Simulation summary

At the r²SCAN level, hexagonal AgLa$_{3}$SiSe$_{7}$ in P6$_{3}$ shows a vibrational contribution to the entropy at 50 K of 66 J/(mol K), a vibrational contribution to the entropy at 100 K of 184 J/(mol K), a vibrational contribution to the entropy at 200 K of 354 J/(mol K), a vibrational contribution to the entropy at 298 K of 464 J/(mol K), a vibrational contribution to the entropy at 600 K of 667 J/(mol K) and a vibrational contribution to the entropy at 1000 K of 820 J/(mol K).
At the r²SCAN level, trigonal Zn$_{4}$CdS$_{5}$ in P3m1 shows a vibrational contribution to the entropy at 50 K of 38 J/(mol K), a vibrational contribution to the entropy at 100 K of 105 J/(mol K), a vibrational contribution to the entropy at 200 K of 224 J/(mol K), a vibrational contribution to the entropy at 298 K of 311 J/(mol K), a vibrational contribution to the entropy at 600 K of 476 J/(mol K) and a vibrational contribution to the entropy at 1000 K of 602 J/(mol K).
At the r²SCAN level, tetragonal GaMgN in P4/nmm shows a vibrational contribution to the entropy at 50 K of 4.5 J/(mol K), a vibrational contribution to the entropy at 100 K of 16.8 J/(mol K), a vibrational contribution to the entropy at 200 K of 43.8 J/(mol K), a vibrational contribution to the entropy at 298 K of 66.3 J/(mol K), a vibrational contribution to the entropy at 600 K of 112.8 J/(mol K) and a vibrational contribution to the entropy at 1000 K of 149.7 J/(mol K).
According to r²SCAN+rVV10, monoclinic Y$_{2}$CaTe$_{4}$ in P2/m has a vibrational contribution to the entropy at 50 K of 45.5 J/(mol K), a vibrational contribution to the entropy at 100 K of 122.5 J/(mol K), a vibrational contribution to the entropy at 200 K of 227.5 J/(mol K), a vibrational contribution to the entropy at 298 K of 294.7 J/(mol K), a vibrational contribution to the entropy at 600 K of 414.4 J/(mol K) and a vibrational contribution to the entropy at 1000 K of 503.3 J/(mol K).
At the r²SCAN level, tetragonal CrAlPtO$_{6}$ in P4$_{2}$nm shows a vibrational contribution to the entropy at 50 K of 3.6 J/(mol K), a vibrational contribution to the entropy at 100 K of 18.9 J/(mol K), a vibrational contribution to the entropy at 200 K of 69.3 J/(mol K), a vibrational contribution to the entropy at 298 K of 121.5 J/(mol K), a vibrational contribution to the entropy at 600 K of 248.4 J/(mol K) and a vibrational contribution to the entropy at 1000 K of 356.4 J/(mol K).
At the r²SCAN level, PrZr2F11 in #72 shows a vibrational contribution to the entropy at 50 K of 31 J/(mol K), a vibrational contribution to the entropy at 100 K of 102 J/(mol K), a vibrational contribution to the entropy at 200 K of 242 J/(mol K), a vibrational contribution to the entropy at 298 K of 351 J/(mol K), a vibrational contribution to the entropy at 600 K of 574 J/(mol K) and a vibrational contribution to the entropy at 1000 K of 748 J/(mol K).
According to r²SCAN+rVV10, rhombohedral ZrIn$_{3}$Y$_{3}$Te$_{8}$ in R-3m has a vibrational contribution to the entropy at 50 K of 134 J/(mol K), a vibrational contribution to the entropy at 100 K of 318 J/(mol K), a vibrational contribution to the entropy at 200 K of 552 J/(mol K), a vibrational contribution to the entropy at 298 K of 696 J/(mol K), a vibrational contribution to the entropy at 600 K of 956 J/(mol K) and a vibrational contribution to the entropy at 1000 K of 1146 J/(mol K).
According to r²SCAN, rhombohedral AuCuF$_{6}$ in R-3 has a vibrational contribution to the entropy at 50 K of 16.8 J/(mol K), a vibrational contribution to the entropy at 100 K of 56.8 J/(mol K), a vibrational contribution to the entropy at 200 K of 138.4 J/(mol K), a vibrational contribution to the entropy at 298 K of 202.4 J/(mol K), a vibrational contribution to the entropy at 600 K of 331.2 J/(mol K) and a vibrational contribution to the entropy at 1000 K of 430.4 J/(mol K).
According to r²SCAN+U, trigonal NiTlNaF$_{6}$ in P-31c has a vibrational contribution to the entropy at 50 K of 27.0 J/(mol K), a vibrational contribution to the entropy at 100 K of 74.7 J/(mol K), a vibrational contribution to the entropy at 200 K of 169.2 J/(mol K), a vibrational contribution to the entropy at 298 K of 243.0 J/(mol K), a vibrational contribution to the entropy at 600 K of 387.9 J/(mol K) and a vibrational contribution to the entropy at 1000 K of 500.4 J/(mol K).
According to r²SCAN, CsIn5S8 in C2/m has a vibrational contribution to the entropy at 50 K of 80 J/(mol K), a vibrational contribution to the entropy at 100 K of 192 J/(mol K), a vibrational contribution to the entropy at 200 K of 371 J/(mol K), a vibrational contribution to the entropy at 298 K of 496 J/(mol K), a vibrational contribution to the entropy at 600 K of 731 J/(mol K) and a vibrational contribution to the entropy at 1000 K of 907 J/(mol K).
According to r²SCAN, kusachiite (bismuth cuprate) (Bi2CuO4) has a vibrational contribution to the entropy at 50 K of 22.4 J/(mol K), a vibrational contribution to the entropy at 100 K of 58.8 J/(mol K), a vibrational contribution to the entropy at 200 K of 126.0 J/(mol K), a vibrational contribution to the entropy at 298 K of 179.9 J/(mol K), a vibrational contribution to the entropy at 600 K of 289.8 J/(mol K) and a vibrational contribution to the entropy at 1000 K of 375.9 J/(mol K).
According to r²SCAN+rVV10, Cs3OBr in P63/mmc has a vibrational contribution to the entropy at 50 K of 70.0 J/(mol K), a vibrational contribution to the entropy at 100 K of 134.0 J/(mol K), a vibrational contribution to the entropy at 200 K of 211.5 J/(mol K), a vibrational contribution to the entropy at 298 K of 259.0 J/(mol K), a vibrational contribution to the entropy at 600 K of 345.0 J/(mol K) and a vibrational contribution to the entropy at 1000 K of 408.0 J/(mol K).